First-principles data

formula	space group	method	result
Ti5Mn4Ir	No. 123	r2SCAN	Ti 3d electron count per atom (filled states) 2.9; centroid of the occupied Ti 3d PDOS (EF = 0) -1.89 eV; Mn 3d electron count per atom (filled states) 5.9; centroid of the occupied Mn 3d PDOS (EF = 0) -1.68 eV; Ir 5d electron count per atom (filled states) 8.0; centroid of the occupied Ir 5d PDOS (EF = 0) -3.67 eV
Yb3Ga4Ge6	C2/m	r2SCAN	Ga 4p electron count per atom (filled states) 2.0; centroid of the occupied Ga 4p PDOS (EF = 0) -4.22 eV; Ge 4s electron count per atom (filled states) 1.2; centroid of the occupied Ge 4s PDOS (EF = 0) -9.16 eV; Ge 4p electron count per atom (filled states) 2.8; centroid of the occupied Ge 4p PDOS (EF = 0) -3.48 eV
In6SnBi2	No. 38	r²SCAN+rVV10	In 5s electron count per atom (filled states) 1.4; centroid of the occupied In 5s PDOS (EF = 0) -4.56 eV; In 5p electron count per atom (filled states) 1.6; Sn 5s electron count per atom (filled states) 1.4; centroid of the occupied Sn 5s PDOS (EF = 0) -7.06 eV; Sn 5p electron count per atom (filled states) 2.6
Sr3Sc2ZrAs6	No. 12	r²SCAN+rVV10	Sc 3d electron count per atom (filled states) 1.7; Zr 4d electron count per atom (filled states) 2.7; As 4s electron count per atom (filled states) 1.7; centroid of the occupied As 4s PDOS (EF = 0) -9.68 eV; As 4p electron count per atom (filled states) 4.3; centroid of the occupied As 4p PDOS (EF = 0) -1.56 eV